DFT results

antimony monoiodide (C2/m) | optB86b-vdW | unit cell volume (Z = 8) 607.8 Å³
Co3Ni5 (Cmmm) | r²SCAN | unit cell volume 169.9 Å³ | number of formula units Z 2 | volume per atom 10.62 Å³
Mn2Cu3 (I4/mmm) | PBEsol (remark: not the ground state) | unit cell volume (Z = 2) 122.7 Å³
TeOBr2 (Pca21) | rVV10 | unit cell volume 408.9 Å³ | number of atoms in the cell 16 | volume per atom 25.56 Å³
GdFeCl (P-3m1) | r2SCAN+rVV10 | unit cell volume (Z = 2) 134.2 Å³
Cu5AgSi (P4/mmm) | HSE06 | unit cell volume (Z = 1) 96.89 Å³ | volume per atom 13.84 Å³
AgGeSiP3 (P1) | PBEsol | unit cell volume 119.0 Å³ | number of atoms in the cell 6
Y8Sn5Bi (I-4) | r²SCAN | unit cell volume 807.5 Å³ | number of formula units Z 2 | volume per atom 28.84 Å³
AuSnSb (Pbca) | PBEsol | unit cell volume 593.2 Å³ | number of formula units Z 8 | volume per atom 24.72 Å³
NiCu (P-6m2) | LDA (remark: doubtful) | unit cell volume 103.8 Å³ | number of atoms in the cell 10 | volume per atom 10.38 Å³
CrVMoO6 (P4_2nm) | r2SCAN+U | unit cell volume (18 atoms) 185.8 Å³
Sr2ZrSnO6 (Pmm2) | PBEsol | unit cell volume 137.2 Å³ | number of atoms in the cell 10
calcium oxide | r²SCAN | unit cell volume 110.2 Å³ | number of atoms in the cell 8
Nd3Ni2Sn7 (Cmmm) | r²SCAN | unit cell volume (24 atoms) 576.0 Å³
Sc2HfCu3 (Cmmm) | r²SCAN | unit cell volume (12 atoms) 202.7 Å³
Ti2Co3Cu (R-3m) | SevenNet-l3i5 (machine-learned potential) | unit cell volume (hexagonal axes) 228.3 Å³ | number of formula units Z 3
TiTaNbN3 (C2/m) | r²SCAN | unit cell volume (24 atoms) 247.9 Å³
FeNiH4 (Cmmm) | PBE | unit cell volume 79.09 Å³ | number of atoms in the cell 12
LuSeF (P4/nmm) | PBEsol | unit cell volume (Z = 2) 98.63 Å³
YCo2Al2B (P4/mmm) | r²SCAN | unit cell volume 84.60 Å³ | number of atoms in the cell 6 | volume per atom 14.10 Å³
Sr3Cu2Cd2Sb4 (P-3m1) | r2SCAN+rVV10 | unit cell volume (Z = 1) 303.4 Å³ | volume per atom 27.58 Å³
Mg5IrAu (P4/mmm) | r²SCAN | unit cell volume 133.7 Å³ | number of atoms in the cell 7
AuIn2 (Fm-3m) | PBEsol | unit cell volume 280.3 Å³ | number of atoms in the cell 12
Ni5Zn4Ga (P4/m) | PBE | unit cell volume (Z = 1) 122.0 Å³
SrFePb2S6 (I-42m) | PBEsol | unit cell volume (Z = 2) 510.3 Å³
Mg4SnGeO8 (F-43m) | r2SCAN+D3(BJ)-ATM | unit cell volume 593.2 Å³ | number of formula units Z 4
titanium tin carbide MAX phase | r²SCAN | unit cell volume 119.0 Å³ | number of atoms in the cell 8
BaLa4Cu4FeO13 (P4/m) | r²SCAN | unit cell volume (Z = 1) 288.9 Å³
rocksalt lead selenide (Fm-3m) | PBEsol | unit cell volume (8 atoms) 226.2 Å³ | volume per atom 28.28 Å³
Na4KI5 (R-3m) | HSE06 | unit cell volume (hexagonal axes) 1087 Å³ | number of formula units Z 3
AgNiF3 (Pnma) | PBE | unit cell volume 253.2 Å³ | number of formula units Z 4 | volume per atom 12.66 Å³
Zn2SnS4 (I-42m) | r2SCAN+rVV10 | unit cell volume (14 atoms) 308.6 Å³ | volume per atom 22.04 Å³